Computed values

[r2SCAN] Th2Ru in C2/m: cell volume = 316.3 Å³, number of atoms in the cell = 12, volume per atom = 26.36 Å³
[PET-OMat-S (machine-learned potential)] MgSb2 in Amm2, No. 38: cell volume = 326.1 Å³, number of atoms in the cell = 12, volume per atom = 27.17 Å³
[LDA] Cs2GeClBr5 in I4mm: cell volume (18 atoms) = 541.8 Å³
[r²SCAN+rVV10] BiLi3S3 in Pmn21, No. 31: cell volume (14 atoms) = 276.2 Å³, volume per atom = 19.73 Å³
[r2SCAN] RhYLi2O4 in P2/m, No. 10: cell volume (Z = 1) = 84.20 Å³
[r2SCAN] Ga2SrB2O7 in Cmcm, No. 63: cell volume = 559.2 Å³, number of formula units Z = 4
[PBE+D3] In3PAsSb in P3m1, No. 156: cell volume (6 atoms) = 181.6 Å³
[rev-vdW-DF2] bcc selenium(VI) fluoride in Im-3m, No. 229 (remark: doubtful: two programs disagree under rev-vdW-DF2): cell volume = 227.0 Å³, number of atoms in the cell = 14